[r²SCAN] Mg11Co2 [I-43m]: distance to the convex hull = 90 meV/atom, energy of cohesion = 2.08 eV per atom, N(EF) = 0.32 per eV per atom, bare electronic specific heat coefficient γ = 9.8 mJ/(mol K²), density = 2.50 g/cc